Calculated properties

trigonal LiB6N4 in #164
functional: DFT-r2SCAN
remark: the magnetic order is undecided
net magnetic moment: 0.34 μB per formula unit

orthorhombic CsNbW2O9 in #35
functional: DFT-HSE06
net moment: 0.00 μB/formula unit

trigonal NaSnTe in #164
functional: optB86b-vdW
net magnetic moment per formula unit: 0.00 μB

Ge3SiH4 in P3m1
functional: r²SCAN+rVV10
total spin moment per formula unit: 0.00 μB

rutile CrO2 in #136
functional: DFT-PBEsol
total spin moment: 2.00 μB per formula unit

trigonal CoNi3Cu2 in #156
functional: DFT-r2SCAN
remark: another spin order may be lower
net moment: 3.63 μB/formula unit

orthorhombic FeCoPdAu in #47
functional: DFT-PBE
remark: another spin order may be lower
net magnetic moment: 5.20 μB/formula unit

zircon-type SmCrO4
functional: DFT-r2SCAN
remark: 4f moments left out; the magnetic order is undecided
magnetic moment: 1.00 μB per formula unit

tetragonal MnFe3Te4 in #111
functional: DFT-PBEsol
total magnetic moment per formula unit: 0.34 μB

orthorhombic TiMnO4 in #31
functional: DFT-r2SCAN
remark: not the ground state
magnetic moment: 3.0 μB per formula unit

SrMn3(BO3)4 in C2
functional: r²SCAN+U
magnetic moment: 11.0 μB per formula unit

GdNi2RhB in P4/mmm
functional: DFT-r2SCAN
magnetic moment: 7.37 μB/formula unit

Er2Mo2Si2C in C2/m
functional: DFT-r2SCAN
remark: 4f moments left out
magnetic moment: 0.00 μB/formula unit

monoclinic Y(AsF6)(BF4)2 in #11
functional: DFT-r2SCAN
total magnetic moment: 0.00 μB/formula unit

monoclinic Zr3Fe2Ge4 in #12
functional: DFT-r2SCAN
net magnetic moment: 0.00 μB/formula unit

triclinic Pd12Te in #2
functional: DFT-r2SCAN
total spin moment per formula unit: 2.44 μB

hexagonal Ni2SbTe in #187
functional: r²SCAN+rVV10
net moment: 0.00 μB per formula unit

monoclinic Cd3SiAs3 in #13
functional: r²SCAN+rVV10
magnetic moment: 0.00 μB per formula unit

tetragonal La2Cu2O5 in #84
functional: DFT-r2SCAN
magnetic moment per formula unit: 0.00 μB

LiZr3Ga2N in Fd-3m
functional: DFT-r2SCAN
remark: the magnetic order is undecided
magnetic moment: 0.44 μB per formula unit

tetragonal Ag9Te4 in #98
functional: r²SCAN+rVV10
magnetic moment: 0.00 μB per formula unit

cubic Au2CoSn in #225
functional: HSEsol
remark: not the ground state; doubtful
magnetic moment: 2.16 μB per formula unit

tetragonal Sr2Mn2Co4Ni4Be3Si3As4 in #139
functional: DFT-r2SCAN
magnetic moment: 0.00 μB per formula unit

γ′-V2O5
functional: DFT-r2SCAN
total magnetic moment per formula unit: 0.00 μB

K-phase YSiO2N in #15
functional: DFT-r2SCAN
net magnetic moment: 0.00 μB per formula unit

Mn2CrO5 in P2/c
functional: r²SCAN+U
magnetic moment per formula unit: 10.0 μB

orthorhombic Rb2ZnTe2 in #72
functional: DFT-r2SCAN
total spin moment: 0.00 μB per formula unit

orthorhombic HfSnTe4 in #36
functional: rev-vdW-DF2
magnetic moment: 0.00 μB per formula unit

Fr3Ni2Cl7 in Cmmm
functional: r²SCAN+U
magnetic moment per formula unit: 0.00 μB

tetragonal Mn2IrPd2Zn in #123
functional: DFT-r2SCAN
net magnetic moment per formula unit: 0.37 μB

MnSiO3 clinopyroxene
functional: r²SCAN+U
remark: in its own antiferromagnetic order
magnetic moment: 0.00 μB/formula unit

MnFe2Ga3 in Cmmm
functional: PBEsol+SOC
magnetic moment per formula unit: 0.00 μB